Calculated properties

La6FeRuBi2 (#160)
functional: MS-B86bl
remark: doubtful
volume of the unit cell (hexagonal axes): 921.0 Å³
number of atoms in the cell: 30

TiPoI8 (#5)
functional: r2SCAN+rVV10
cell volume V: 802.4 Å³
number of atoms in the cell: 20